First-principles data

Crystal, Space group, Functional, Remark, Result
Mo3Ru4Co, "Cmm2, #35", MACE-MPA-0 (machine-learned potential), -, modulus of rigidity (Hill average) 96.33 GPa; VRH Young's modulus 255.9 GPa; νH 0.328; polycrystalline longitudinal elastic wave velocity vl 5.864 km s⁻¹; transverse wave speed cT in a polycrystalline solid 2.965 km s⁻¹; θD^el 408.4 K
calcium ferrate(IV), "Imma, #74", r2SCAN+U, -, atomic volume 10.7 Å³ per atom
Eu3Ge2As4, P21/c, r2SCAN+rVV10, -, n(As 4s) per atom summed over filled states 1.5; normalized first moment of the occupied As 4s projected density of states about EF -10.99 eV; n(As 4p) per atom summed over filled states 3.7; normalized first moment of the occupied As 4p projected density of states about EF -2.88 eV
CaScIn, "Pnma, #62", DFT (r2SCAN), -, average net Bader charge per Ca atom 1.32 e; average net Bader charge per Sc atom 1.29 e; average net Bader charge per In atom -2.61 e
Sc5SiSe4, "I4/m, #87", DFT (r2SCAN), -, orbital-resolved DOS at EF for Sc 3d (eV⁻¹ per Sc atom) 0.84; orbital-resolved DOS at EF for Si 3p (eV⁻¹ per Si atom) 0.078; orbital-resolved DOS at EF for Se 4p (eV⁻¹ per Se atom) 0.060
Zn3In5, "Cmmm, #65", DFT (r2SCAN), -, ρλ along the worst axis 8.96 ×10⁻¹⁶ Ω m²
Cu2Ag, "Cmcm, #63", MACE-MPA-0 (machine-learned potential), -, frequency of the lowest Γ-point optical mode (negative values denote imaginary frequencies) 73.99 1/cm
BaCaRuAlO6, "F-43m, #216", r2SCAN+D3(BJ), not the ground state, formation enthalpy -2.57 eV/atom
CoPaTe2, "P1, #1", r2SCAN with spin–orbit coupling, -, energy separation of the spin-split valence bands 220 meV; valence-band spin-splitting coefficient α 0.98 eV Å; spin-splitting energy ΔE (CB) 100 meV
K3Ca2NpO6, "C2/m, #12", DFT (r2SCAN), -, abs(m_spin) on Np (SOC) 1.70 μB; spin contribution to the total magnetic moment with SOC 1.88 μB per formula unit
Y3InO, Pm-3m, HISS, -, frequency of the lowest Γ-point optical mode (negative values denote imaginary frequencies) 115.9 1/cm
Au4In2Sn, "R-3m, #166", DFT (r2SCAN), -, DOS at the Fermi level 0.31 per eV per atom